DFT results

Task: estimate the r²SCAN+rVV10 result for Mo0.75W0.25S2 on ZrS2.
Answer: binding energy 15.81 meV/Å², spacing 3.312 Å and interface dipole -0.076 eV

Q: What does r²SCAN+rVV10 give for MoSeS on WTeS?
A: The binding energy is 17.66 meV/Å², the spacing is 3.348 Å and the interface dipole is 0.023 eV.

Task: estimate the r²SCAN+rVV10 result for a Mo0.75W0.25S2/HfSe2 heterobilayer.
Answer: binding energy 15.60 meV/Å², spacing 3.43 Å and interface dipole 0.005 eV

Task: estimate the r²SCAN+rVV10 result for a Mo0.75W0.25S2/WSe2 heterobilayer.
Answer: binding energy 17.7 meV/Å², spacing 3.49 Å and interface dipole 0.0477 eV

Q: What does r²SCAN+rVV10 give for a PbFI/In2Se3-oct heterobilayer?
A: The binding energy is 10.87 meV/Å² and the spacing is 3.625 Å.

Task: estimate the r²SCAN+rVV10 result for a PtTeS/WTeSe heterobilayer (remark: unreliable, as it has next to no gap).
Answer: binding energy 16.80 meV/Å², spacing 3.333 Å and interface dipole 0.264 eV

Q: What does r²SCAN+rVV10 give for a HgI2/Sb2Te2Se heterobilayer?
A: The binding energy is 10.56 meV/Å², the spacing is 3.65 Å and the interface dipole is 0.073 eV.

Task: estimate the r²SCAN+rVV10 result for Mo0.25W0.75Te2 on PtTeSe.
Answer: binding energy 16.87 meV/Å², spacing 3.577 Å and interface dipole -0.339 eV

Q: What does r²SCAN+rVV10 give for InOCl on WTeSe?
A: The binding energy is 11.9 meV/Å², the spacing is 3.37 Å and the interface dipole is 0.0116 eV.

Task: estimate the r²SCAN+rVV10 result for a Mo0.75W0.25Se2/MoSSe heterobilayer.
Answer: binding energy 17.5 meV/Å², spacing 3.54 Å and interface dipole 0.0222 eV

Q: What does r²SCAN+rVV10 give for a GaS/GaTe heterobilayer?
A: The binding energy is 11.88 meV/Å², the spacing is 3.719 Å and the interface dipole is -0.028 eV.